Calculated properties

AM05+U predicts that monoclinic CaZnTeO$_5$ (space group C2/c, #15) (remark: doubtful) has a hole mass (harmonic mean over directions) of 2.209 m_e.

r2SCAN+D4 predicts that monoclinic Fr$_2$Cs$_3$HBr$_4$ (space group Cm, #8) (remark: doubtful) has a hole mass (harmonic mean over directions) of 2.787 m_e.

r2SCAN meta-GGA predicts that HfThSi2O8 (space group I-4m2) has a hole mass (harmonic mean over directions) of 1.228 m_e, a shear modulus (Hill average) of 80.84 GPa, a Young's modulus (Hill average) of 213.9 GPa, a highest zone-centre vibration of the computed cell of 1016 cm⁻¹, an energy of mixing from ThSiO4 and HfSiO4 in the I41/amd structure of 73.04 meV/atom and a Poisson's ratio (Hill average) of 0.323.

r2SCAN+D3(BJ) gives a 2D sheet of orthorhombic InGaS$_3$ (space group Cmc2$_1$, #36) (2-layer slab) a hole mass (harmonic mean over directions) of 1.615 m_e.

r2SCAN meta-GGA gives monoclinic AlGa$_3$SiO$_8$ (space group Cm, #8) (remark: doubtful) a hole mass (harmonic mean over directions) of 4.043 m_e.

TM gives cubic OsGe (space group P2$_1$3, #198) a hole mass (harmonic mean over directions) of 1.410 m_e and a median energy of the optical transitions of 2.269 eV.

SG4 predicts that monoclinic Ba$_2$CuAgCd$_2$S$_5$ (space group Cm, #8) has a hole mass (harmonic mean over directions) of 0.732 m_e and an energy of mixing from Ba2Cu2Cd2S5 and Ba2Ag2Cd2S5 in the C2/m structure of 0.461 meV/atom.

SG4 predicts that tetragonal Ba$_4$SbTe$_2$Cl (space group I4/mmm, #139) has a hole mass (harmonic mean over directions) of 0.306 m_e, a shear modulus (Hill average) of 16.25 GPa, a Young's modulus (Hill average) of 40.92 GPa, an elastic constant C11 of 75.42 GPa and an elastic constant C12 of 7.58 GPa.

HSE06 hybrid DFT predicts that orthorhombic ordered NaBeAs$_{0.75}$P$_{0.25}$ (space group Imm2, #44) has a hole mass (harmonic mean over directions) of 0.349 m_e, a shear modulus (Hill average) of 37.33 GPa, a Young's modulus (Hill average) of 89.38 GPa, a highest zone-centre vibration of the computed cell of 641.1 cm⁻¹, an energy of mixing from NaBeP and NaBeAs in the P63/mmc structure of 3.492 meV/atom and a Poisson's ratio (Hill average) of 0.197.

mTASK predicts that monoclinic Rb$_2$Ag$_2$ThS$_4$ (space group C2/m, #12) (remark: doubtful) has a hole mass (harmonic mean over directions) of 1.170 m_e.

r2SCAN meta-GGA predicts that TlRbK2Cl4 (space group P2/m) (remark: doubtful) has a hole mass (harmonic mean over directions) of 1.828 m_e.

DFT (PBEsol) predicts that trigonal ordered Mg$_{0.5}$Cd$_{0.5}$BeS$_2$ (space group P3m1, #156) has a hole mass (harmonic mean over directions) of 0.571 m_e, a shear modulus (Hill average) of 20.40 GPa, a Young's modulus (Hill average) of 55.82 GPa, an elastic constant C11 of 100.7 GPa and an elastic constant C12 of 46.34 GPa.